Calculated properties

At the DFT-PBE level, GdPd2Hg (Fm-3m) shows a largest local moment of 6.96 μB, a Js of 0.00 T, a Fermi-level spin polarization magnitude of 0.0 % and an E(lowest non-FM order) − E(FM) of -5 meV per magnetic atom.

According to DFT (r2SCAN), LaNiGa₂ (Cmmm, #65) has a V/N of 19.7 A^3/atom.

At the DFT (r2SCAN) level, La3FeN5 (I4/mcm) shows a V/N of 14.7 A^3/atom.

At the HSE06@PBE level, a two-dimensional (2D) nanosheet of tungsten ditelluride (two monolayers stacked with a 180° twist, tellurium over hollow sites) (remark: doubtful: the step to a band edge, which was taken from another method's bands, may not hold here) shows an ionization potential of 4.80 eV.